crystal & symmetry & functional & result \\
\hline
BiBS3O12 & C2/c & r2SCAN & unit cell volume (Z = 8) 1756 Å³ \\
chalcopyrite CuAlTe2 & - & PBEsol & unit cell volume 430.5 Å³; number of atoms in the cell 16; volume per atom 26.90 Å³ \\
Ta3WCN3 & Pm & LDA & volume of the unit cell (Z = 1) 83.67 Å³ \\
Lu2TlC & R-3m & r2SCAN & conventional cell volume (hexagonal axes) 251.0 Å³; number of atoms in the cell 12 \\
VTa2C3 & P-3m1 & LAK & unit-cell volume 63.94 Å³; number of formula units Z 1; volume per atom 10.66 Å³ \\
Bi7Te10I & P3m1 & r²SCAN+rVV10 & volume of the conventional unit cell 641.0 Å³; number of atoms in the cell 18; volume per atom 35.61 Å³ \\
B4NPAs2 & R3m & PBE & volume of the unit cell (hexagonal axes) 275.7 Å³; number of atoms in the cell 24 \\
In4Ta2O11 & P-1 & PBEsol & conventional cell volume (Z = 2) 425.7 Å³; volume per atom 12.52 Å³ \\
Y2CoCuSn2 & P2_1/m & r2SCAN & volume of the conventional unit cell (12 atoms) 253.9 Å³ \\
BN & Fm-3m & r²SCAN+rVV10 & unit cell volume (Z = 4) 42.48 Å³ \\
Ba2BiSbO6 & R-3 & PBEsol & unit cell volume (hexagonal axes) 466.8 Å³; number of atoms in the cell 30; volume per atom 15.56 Å³ \\
Ca2Zn2GeSn & P-6m2 & PBEsol & unit cell volume 133.6 Å³; number of atoms in the cell 6 \\
ZrNbCo2As2 & P2_1/m & r2SCAN & unit cell volume 173.6 Å³; number of formula units Z 2; volume per atom 14.47 Å³ \\
alpha-WSi2 & - & r²SCAN+D3 & unit cell volume (Z = 2) 79.38 Å³ \\
Gd3Nb2N6 & I4/mmm & r2SCAN & unit cell volume (Z = 2) 308.0 Å³ \\
Ti2InGe & P6_3/mmc & PBEsol & unit cell volume 150.7 Å³; number of atoms in the cell 8 \\